Simulation summary

| Crystal | Space group | System | Method | Remark | Result | expt. |
|---|---|---|---|---|---|---|
| CsBa3(CN2)(N3)F4 | P21212, orthorhombic | - | r2SCAN+rVV10 | - | V/N 18.8 A^3/atom | - |
| SrCaAg | C2/m, monoclinic | - | r2SCAN | - | energy above the convex hull 49 meV/atom; cohesive energy 2.42 eV atom⁻¹; density 3.82 g/cm^3 | - |
| NaPu(SO4)2 | I-4, tetragonal | - | r2SCAN | - | V/N 11.7 A^3/atom | - |
| Cu6SnSb | Fm-3m, cubic | on the lattice of Rh6SnSb | r2SCAN | - | theoretical band gap Eg 0.00 eV | - |
| rock-salt lithium chloride | - | - | AM05 | - | TO phonon wavenumber at the Brillouin zone centre 182 cm-1 | zone-centre TO phonon = 191 cm⁻¹ (table mostly at 300 K) |
| Cu4PtO5 | P2/m, monoclinic | - | r2SCAN | - | paramagnetic Curie temperature θp -143 K | - |
| KUO3Br | Cmcm, orthorhombic | - | HSE06 | - | theoretical band gap Eg 3.63 eV | - |
| amorphous C48B26N26 at 3.254 g/cm³ | - | - | r2SCAN+rVV10 | a learned potential made the glass; the glass is under strong stress | high-frequency relative permittivity (ε∞) 8.71; static dielectric constant ε0 11.8 | - |